Q: What does r2SCAN + SOC give for AlGa2AsTe3 (Cm, No. 8) (remark: The undoped crystal's own electrons and holes change the coefficient by 10 μV/K or more up to 10¹⁹ per cm³ at 600 K and up to 10¹⁹ at 900 K, and the second set's often at heavier doping and lower temperature too. Those values, of which some even have their sign reversed, hang on the gap, and on giving electrons and holes the same relaxation time. r2SCAN usually makes a gap too narrow. HSE06 gives these bands a gap of 0.75 eV)?
A: The intrinsic thermopower at room temperature with a scattering rate proportional to the density of states is -376 μV/K, the intrinsic thermopower at 600 K with a scattering rate proportional to the density of states is -227 μV/K and the intrinsic thermopower at 900 K with a scattering rate proportional to the density of states is -156 μV/K.

Q: What does r2SCAN give for Ir2O2F3 (C2/c, No. 15) (remark: without LO-TO splitting)?
A: The top zone-centre optical mode is 785 1/cm.

Task: estimate the r2SCAN+rVV10 result for AlPd2Ba2 (R-3m, No. 166).
Answer: formation energy from the elements -0.60 eV/atom

Q: What does r2SCAN+rVV10 give for Gd2Cs2Se3S (P3m1, No. 156)?
A: The max. atomic-sphere spin moment m_s is 6.99 Bohr magnetons.

Task: estimate the r2SCAN result for Zn3Cu2PtHf3 (P-62m, No. 189).
Answer: average QTAIM charge of Hf 1.64 e, average QTAIM charge of Pt -1.56 e, average QTAIM charge of Cu -1.37 e and average QTAIM charge of Zn -0.21 e

Q: What does r2SCAN give for CdZnSi2P4 (I-4)?
A: The optical dielectric constant is 9.63, the lowest zone-centre optical mode frequency is 86 1/cm, the highest optical phonon frequency for q → 0 including the nonanalytic term is 509 1/cm and the largest eigenvalue of the static dielectric tensor is 11.8.

Task: estimate the r2SCAN result for Ta3Mn2Fe (P4/mmm).
Answer: normalized volume derivative of the magnetic moment, (V/M)(dM/dV) 2.39 and B 240 GPa

Task: estimate the r2SCAN+U result for K2MnSn3O8 (R3m).
Answer: magnetization M 0.00 μB per atom

Q: What does r2SCAN+rVV10 give for indium arsenide (110) on Si2CN4(100)?
A: The work of separation per unit area is 0.807 J m⁻², the minimum atom–atom distance between film and substrate is 1.87 Å and the dipole-induced potential shift at the interface is -1.10 eV.

Q: What does r2SCAN give for RhFe4 (R-3m, No. 166)?
A: The magnetization M is 2.45 μB per atom.
In the lab, Fe0.8Rh0.2 (alloy) shows a saturation moment per atom of 2.42 μB.

Task: estimate the PET-OMat-S (machine-learned potential) result for ZrV4 (I4/m, No. 87).
Answer: lowest zone-center optical phonon frequency (negative if imaginary) 105.2 1/cm

Task: estimate the r2SCAN+rVV10 result for hexagonal cadmium sulfide (10-10) on strontium cyanamide (11-20).
Answer: work of separation per unit area 0.801 J m⁻², minimum atom–atom distance between film and substrate 2.22 Å and dipole-induced potential shift at the interface 1.73 eV